## BeZn2CdSeTe3 [Pm]
DFT (PBEsol) results
minimum optical phonon frequency ω$_{min}$ at the Γ point (imaginary modes negative): 35.36 cm^-1

## trigonal TiNbNi$_2$Zn$_2$ [P$\bar{3}$m1]
DFT (PBEsol) results
minimum optical phonon frequency ω$_{min}$ at the Γ point (imaginary modes negative): 104.8 cm^-1
ρ$_{ab}$ (phonon-limited, 300 K): 25.09 μΩ-cm
phonon-induced electrical resistivity in the c direction at 300 K: 10.92 μΩ-cm
electron-phonon coupling constant λ: 0.281
electronic mean free path at T = 300 K: 7.442 nm

## orthorhombic ordered Al$_2$Ge$_{0.5}$Sn$_{0.5}$O$_5$ [Amm2]
rigid-ion Morse (force field) results
minimum optical phonon frequency ω$_{min}$ at the Γ point (imaginary modes negative): 102.8 cm^-1

## Fe5MnPd4 [Cmmm]
MACE-MPA-0 (machine-learned potential) results
minimum optical phonon frequency ω$_{min}$ at the Γ point (imaginary modes negative): 90.52 cm^-1

## tetragonal Sr$_2$NbO$_4$ [I4/mmm], pressure: 20 GPa
r2SCAN meta-GGA results
minimum optical phonon frequency ω$_{min}$ at the Γ point (imaginary modes negative): 129.4 cm^-1

## trigonal In$_3$As$_2$S [P$\bar{3}$m1]
SevenNet-l3i5 (machine-learned potential) results
minimum optical phonon frequency ω$_{min}$ at the Γ point (imaginary modes negative): 15.86 cm^-1

## tetragonal ordered AlSb$_{0.5}$As$_{0.5}$ [P4/mmm], +2.4% [110] uniaxial strain, lateral dimensions fixed
DFT (PBEsol) results
minimum optical phonon frequency ω$_{min}$ at the Γ point (imaginary modes negative): -86.39 cm^-1

## tetragonal Pd$_4$S [P$\bar{4}$2$_1$c], under uniaxial strain of +2% in the [110] direction
SevenNet-l3i5 (machine-learned potential) results
minimum optical phonon frequency ω$_{min}$ at the Γ point (imaginary modes negative): 39.22 cm^-1

## K2SrCd2S4 [C2/m]
HSE06 hybrid DFT results
minimum optical phonon frequency ω$_{min}$ at the Γ point (imaginary modes negative): 45.50 cm^-1

## cubic TiV$_2$Ru [F$\bar{4}$3m]
DFT (PBEsol) results
minimum optical phonon frequency ω$_{min}$ at the Γ point (imaginary modes negative): 221.6 cm^-1

## Pt2ZrTiS4Se4 [C2/m]
BEEF-vdW results
minimum optical phonon frequency ω$_{min}$ at the Γ point (imaginary modes negative): -170.9 cm^-1

## Ti3Sn [Pm-3m], -1.6% biaxial strain in the (001) plane
r2SCAN meta-GGA results
minimum optical phonon frequency ω$_{min}$ at the Γ point (imaginary modes negative): 150.1 cm^-1

## tetragonal ZrCo$_3$Al$_2$ [P4/mmm]
SevenNet-0 (machine-learned potential) results
minimum optical phonon frequency ω$_{min}$ at the Γ point (imaginary modes negative): 94.43 cm^-1

## rhombohedral La$_2$MnFeO$_6$ [R$\bar{3}$]
DFT (PBEsol) results
minimum optical phonon frequency ω$_{min}$ at the Γ point (imaginary modes negative): 33.75 cm^-1

## tetragonal YGa$_2$AlN$_4$ [I$\bar{4}$]
PET-MAD-S 1.6+D3(BJ) (machine-learned potential) results
minimum optical phonon frequency ω$_{min}$ at the Γ point (imaginary modes negative): 199.0 cm^-1

## trigonal ordered Na$_{0.5}$Li$_{0.5}$VS$_2$ [P$\bar{3}$m1], cell parameters taken from NaLiTa$_2$S$_4$
PET-OMAD-S (machine-learned potential) results
minimum optical phonon frequency ω$_{min}$ at the Γ point (imaginary modes negative): 51.57 cm^-1

## In2Ge2O7 [Fd-3m]
HSE06 hybrid DFT results
minimum optical phonon frequency ω$_{min}$ at the Γ point (imaginary modes negative): 42.67 cm^-1

## tetragonal MgP [I4/mmm]
r2SCAN meta-GGA results
minimum optical phonon frequency ω$_{min}$ at the Γ point (imaginary modes negative): 104.0 cm^-1

## CaMnF6 [R-3], +0.5% biaxial strain in the (0001) plane
DFT (PBEsol) results
minimum optical phonon frequency ω$_{min}$ at the Γ point (imaginary modes negative): 74.26 cm^-1

## tetragonal Ag$_2$BiGaS$_4$ [I$\bar{4}$]
MACE-MPA-0 (machine-learned potential) results
minimum optical phonon frequency ω$_{min}$ at the Γ point (imaginary modes negative): 24.80 cm^-1

## hexagonal BaLiSi [P6$_3$/mmc]
BLYP results
minimum optical phonon frequency ω$_{min}$ at the Γ point (imaginary modes negative): 55.52 cm^-1

## CoNi2 [I4/mmm]
SevenNet-0 (machine-learned potential) results
minimum optical phonon frequency ω$_{min}$ at the Γ point (imaginary modes negative): 163.4 cm^-1

## cubic Sr$_2$AuCu [Fm$\bar{3}$m]
DFT (PBEsol) results
minimum optical phonon frequency ω$_{min}$ at the Γ point (imaginary modes negative): 55.25 cm^-1
electron-phonon coupling constant λ: 0.419
electronic mean free path at T = 300 K: 7.105 nm

## cubic MgYIr$_4$ [F$\bar{4}$3m]
PET-MAD-S 1.6 (machine-learned potential) results
minimum optical phonon frequency ω$_{min}$ at the Γ point (imaginary modes negative): 46.42 cm^-1